DFT results

Crystal  Space group  Theory  Result
Zr4TlO2N3  R-3m  r²SCAN  unit cell volume (hexagonal axes, 30 atoms) 425.4 Å³
YPaZr2O8  I-4  r²SCAN  conventional cell volume 293.3 Å³; number of formula units Z 2; volume per atom 12.22 Å³
Mo3Ag  Pm-3m  PET-OMAD-S (machine-learned potential)  unit cell volume 61.46 Å³; number of atoms in the cell 4; volume per atom 15.37 Å³
NiHfSb  Pmma  rVV10  volume of the unit cell (6 atoms) 129.4 Å³; volume per atom 21.57 Å³
SnGa2ZnN4  Pmm2  GGA-PBEsol  unit cell volume (Z = 1) 99.28 Å³
W2YbLiO8  P2/c  revPBE  unit-cell volume 308.9 Å³; number of formula units Z 2
Fe2AgSbTe4  C2  GGA-PBEsol  unit cell volume 463.3 Å³; number of formula units Z 2
TaHfS3Se  Pm  r²SCAN+D3(BJ)  cell volume V 128.5 Å³; number of formula units Z 1
AgKO  Cmcm  r²SCAN  unit cell volume 249.7 Å³; number of formula units Z 4
Ba8V7O22  C2/m  r²SCAN+U  unit cell volume (74 atoms) 1109 Å³
HgTlSbBr6  P312  HSE06  unit cell volume (9 atoms) 338.6 Å³
PbP2N4  Ama2  r²SCAN  cell volume 348.3 Å³; number of formula units Z 4
SnNaRbF6  Pbcn  r²SCAN  volume of the unit cell 1157 Å³; number of formula units Z 8; volume per atom 16.07 Å³
Pb2STe  Cm  GGA-PBEsol  volume of the unit cell 704.7 Å³; number of formula units Z 6
Be2HgSSe2  Cmc21  r²SCAN  unit cell volume 467.0 Å³; number of formula units Z 4
Al4Ga2AsP5  P3m1  r²SCAN  conventional cell volume 249.5 Å³; number of formula units Z 1
Ga2Pd8Te  P4/mmm  r²SCAN  unit cell volume 175.2 Å³; number of formula units Z 1
zincblende BN  -  PBEsol+D3(BJ)  volume of the unit cell (Z = 4) 46.35 Å³; volume per atom 5.793 Å³
Ga3Co4Ge  R-3m  MACE-MPA-0 (machine-learned potential)  unit cell volume (hexagonal axes) 286.3 Å³; number of atoms in the cell 24; volume per atom 11.93 Å³
LaMn2NTe2  Imm2  r²SCAN  cell volume V (Z = 2) 304.0 Å³
GeSi7C2  Cm  GGA-PBEsol  volume of the conventional unit cell 325.6 Å³; number of formula units Z 2
CaF2-type NiSi2  -  GGA-PBE  unit-cell volume 162.0 Å³; number of atoms in the cell 12; volume per atom 13.50 Å³
Ge2Sb4SeTe7  Cm  rVV10  unit cell volume 898.5 Å³; number of atoms in the cell 28
Pd5Y3  P-62m  r²SCAN  cell volume (Z = 1) 161.2 Å³
LaTcO2N  P212121  r²SCAN  cell volume (Z = 4) 251.2 Å³
InZnEr  P63mc  r²SCAN  cell volume 131.6 Å³; number of atoms in the cell 6
RuZrSi  P4/nmm  r²SCAN  unit cell volume (Z = 2) 101.9 Å³
Pt3WS8  C2/m  r²SCAN+rVV10  volume of the conventional unit cell 456.5 Å³; number of formula units Z 2
GaNi2PtSc4  R-3m  r²SCAN  unit cell volume (hexagonal axes, Z = 3) 407.1 Å³
Nb3V2Te4  Cm  r²SCAN  volume of the unit cell (Z = 2) 413.5 Å³; volume per atom 22.97 Å³
Zr2SSeTe2  P3m1  r²SCAN+D3(BJ)  cell volume 163.8 Å³; number of atoms in the cell 6
D03 CoFe3  -  MEAM (force field)  unit cell volume 186.1 Å³; number of atoms in the cell 16